DFT results

r²SCAN + spin-orbit coupling predicts that electrons in SrAgAlF6 in P-31c has a thermoelectric power (TEP) at room temperature with doping of 1e+18 per cubic centimetre of -426 uV/K, a thermoelectric power (TEP) at room temperature with doping of 1e+19 per cubic centimetre of -232 uV/K and a thermoelectric power (TEP) at room temperature with doping of 1e+20 per cubic centimetre of -78 uV/K.
HSE06 + spin-orbit coupling gives p-type transport in ZrAs₂ in Pnma a thermoelectric power (TEP) at room temperature with doping of 1e+18 per cubic centimetre of -6 uV/K, a thermoelectric power (TEP) at room temperature with doping of 1e+19 per cubic centimetre of -6 uV/K, a thermoelectric power (TEP) at room temperature with doping of 1e+20 per cubic centimetre of -4 uV/K and a thermoelectric power (TEP) at room temperature with doping of 1e+21 per cubic centimetre of 20 uV/K.
r²SCAN + spin-orbit coupling gives holes in CoAuS2 in R-3m (remark: The undoped crystal's own electrons and holes change the coefficient by 10 μV/K or more up to 10¹⁹ per cm³ at 600 K and up to 10²⁰ at 900 K, and the second set's often at heavier doping and lower temperature too. Those values, of which some even have their sign reversed, hang on the gap, and on giving electrons and holes the same relaxation time. r2SCAN usually makes a gap too narrow. HSE06 gives these bands a gap of 1.19 eV) a thermoelectric power (TEP) at room temperature with doping of 1e+18 per cubic centimetre of 498 uV/K, a thermoelectric power (TEP) at room temperature with doping of 1e+19 per cubic centimetre of 304 uV/K, a thermoelectric power (TEP) at room temperature with doping of 1e+20 per cubic centimetre of 143 uV/K and a thermoelectric power (TEP) at room temperature with doping of 1e+21 per cubic centimetre of 55 uV/K.
HSE06 + spin-orbit coupling gives holes in CsCa(N3)3·H2O in P-1 (remark: The holes are so heavy that they may hop rather than move in bands, which the calculation assumes) a thermoelectric power (TEP) at room temperature with doping of 1e+18 per cubic centimetre of 701 uV/K, a thermoelectric power (TEP) at room temperature with doping of 1e+19 per cubic centimetre of 503 uV/K, a thermoelectric power (TEP) at room temperature with doping of 1e+20 per cubic centimetre of 305 uV/K and a thermoelectric power (TEP) at room temperature with doping of 1e+21 per cubic centimetre of 112 uV/K.
r²SCAN + spin-orbit coupling gives p-type transport in Sc₂Ti₂O₇ in C2/m a thermoelectric power (TEP) at room temperature with doping of 1e+18 per cubic centimetre of 699 uV/K, a thermoelectric power (TEP) at room temperature with doping of 1e+19 per cubic centimetre of 501 uV/K, a thermoelectric power (TEP) at room temperature with doping of 1e+20 per cubic centimetre of 307 uV/K and a thermoelectric power (TEP) at room temperature with doping of 1e+21 per cubic centimetre of 137 uV/K.
r²SCAN + spin-orbit coupling predicts that electron carriers in Al₂SiO₄F₂ in Pnma has a thermoelectric power (TEP) at room temperature with doping of 1e+18 per cubic centimetre of -393 uV/K, a thermoelectric power (TEP) at room temperature with doping of 1e+19 per cubic centimetre of -203 uV/K and a thermoelectric power (TEP) at room temperature with doping of 1e+20 per cubic centimetre of -63 uV/K.
HSE06 + spin-orbit coupling predicts that holes in Rb3HSe2O8 in C2/c (remark: The holes are so heavy that they may hop rather than move in bands, which the calculation assumes) has a thermoelectric power (TEP) at room temperature with doping of 1e+18 per cubic centimetre of 705 uV/K, a thermoelectric power (TEP) at room temperature with doping of 1e+19 per cubic centimetre of 507 uV/K and a thermoelectric power (TEP) at room temperature with doping of 1e+20 per cubic centimetre of 309 uV/K.
HSE06 + spin-orbit coupling gives p-type transport in alpha-UO₂(OH)₂ a thermoelectric power (TEP) at room temperature with doping of 1e+18 per cubic centimetre of 565 uV/K, a thermoelectric power (TEP) at room temperature with doping of 1e+19 per cubic centimetre of 368 uV/K, a thermoelectric power (TEP) at room temperature with doping of 1e+20 per cubic centimetre of 183 uV/K and a thermoelectric power (TEP) at room temperature with doping of 1e+21 per cubic centimetre of 71 uV/K.